monoclinic Cu₂SbBr₆ in C2/m
functional: r²SCAN+U+rVV10
volume of the unit cell (18 atoms): 522.5 Å³
volume per atom: 29.03 Å³

Sn2STe in R-3m
functional: PBE
volume of the unit cell (hexagonal axes): 348.9 Å³
number of formula units Z: 3

tetragonal Rh₅InAl₄ in P4/mmm
functional: PBEsol
volume of the unit cell (10 atoms): 137.7 Å³
volume per atom: 13.77 Å³

KBO2 in R-3c
functional: r²SCANh
volume of the unit cell (hexagonal axes, Z = 18): 1017 Å³
volume per atom: 14.12 Å³

tetragonal Bi₂O₂BrI in P4mm
functional: PET-OMat-S+D3(BJ) (machine-learned potential)
volume of the unit cell: 135.6 Å³
number of formula units Z: 1

trigonal CsY₃HfZr₄N₉ in P3m1
functional: r²SCAN+rVV10
volume of the unit cell (Z = 1): 248.9 Å³
volume per atom: 13.83 Å³

monoclinic Al₃In₃Ga₂P₂As₆ in Cm
functional: r2SCAN
volume of the unit cell (32 atoms): 772.8 Å³
volume per atom: 24.15 Å³

tetragonal Y₅Ru₂Rh₂ in I4/mmm
functional: r²SCAN+rVV10
volume of the unit cell: 382.7 Å³
number of formula units Z: 2
volume per atom: 21.26 Å³

Co4HfZrGe4 in Cmmm
functional: WC
volume of the unit cell: 286.7 Å³
number of formula units Z: 2

orthorhombic ZnHgSSe in Pmm2
functional: SCAN
volume of the unit cell (4 atoms): 95.72 Å³

rhombohedral RbInO₂ in R3m
functional: PET-OMAD-S+D3(BJ) (machine-learned potential)
volume of the unit cell (hexagonal axes, Z = 3): 180.4 Å³
volume per atom: 15.04 Å³

wurtzite magnesium telluride in P6₃mc
functional: LDA
volume of the unit cell (4 atoms): 131.7 Å³

cubic Pd₂HfIn in Fm3̄m
functional: PBEsol
volume of the unit cell (Z = 4): 275.4 Å³
volume per atom: 17.21 Å³

orthorhombic Zr₃SiS in Cmcm
functional: HSE06
volume of the unit cell: 382.6 Å³
number of formula units Z: 4

monoclinic zinc indium selenide in C2
functional: SevenNet-0+D3(BJ) (machine-learned potential)
volume of the unit cell (14 atoms): 375.1 Å³

orthorhombic Mo₂Re₂H₃ in Pbam
functional: PBEsol
volume of the unit cell: 129.9 Å³
number of formula units Z: 2

tetragonal BaCuSeF in P4/nmm
functional: vdW-DF3-opt2
volume of the unit cell: 161.0 Å³
number of formula units Z: 2

orthorhombic FeNiB₂ in Pmn2₁
functional: CHGNet 0.3.0 (machine-learned potential)
volume of the unit cell (8 atoms): 64.15 Å³
volume per atom: 8.019 Å³

tetragonal Sc₄Ta₄Sn₃Ge in I4mm
functional: HSE12s+SOC
volume of the unit cell: 500.5 Å³
number of atoms in the cell: 24
volume per atom: 20.85 Å³

MgNSe3 in R-3
functional: LDA
volume of the unit cell (hexagonal axes, Z = 6): 588.2 Å³
volume per atom: 19.61 Å³

tetragonal aluminum niobate in I4₁md
functional: PBEsol
volume of the unit cell (Z = 4): 246.9 Å³

rhombohedral CsAgIn₂Cl₈ in R3̄
functional: r²SCAN+rVV10
volume of the unit cell (hexagonal axes, 36 atoms): 1030 Å³

monoclinic La₂Al₂Se₃S in Cm
functional: HSE06
volume of the unit cell (16 atoms): 386.2 Å³

monoclinic Pd₂PbBi in Cm
functional: r2SCAN
volume of the unit cell (Z = 4): 338.7 Å³
volume per atom: 21.17 Å³

monoclinic GeNb₆O₁₆ in Cc
functional: r2SCAN
volume of the unit cell: 1133 Å³
number of atoms in the cell: 92
volume per atom: 12.32 Å³

monoclinic In₂B₃AlAs₆ in Cm
functional: PET-MAD-S 1.6 (machine-learned potential)
volume of the unit cell: 466.6 Å³
number of formula units Z: 2
volume per atom: 19.44 Å³

triclinic I₈BrCl₃ in P1
functional: rVV10
volume of the unit cell: 453.5 Å³
number of formula units Z: 1

NaLaHf2O6 in I-42m
functional: PBEsol
volume of the unit cell (20 atoms): 264.6 Å³

cubic BaReO₃ in Pm3̄m
functional: r2SCAN
volume of the unit cell: 66.00 Å³
number of formula units Z: 1
volume per atom: 13.20 Å³

monoclinic MnFe₃In₃GaO₁₂ in C2/c
functional: r²SCAN+U
volume of the unit cell (80 atoms): 910.4 Å³
volume per atom: 11.38 Å³

trigonal Rh₅PtNi₄ in P3m1
functional: PBEsol
volume of the unit cell: 126.8 Å³
number of formula units Z: 1
volume per atom: 12.68 Å³

trigonal rubidium hexachlorotitanate in P3̄m1
functional: r²SCAN-L
volume of the unit cell (Z = 1): 237.7 Å³
volume per atom: 26.41 Å³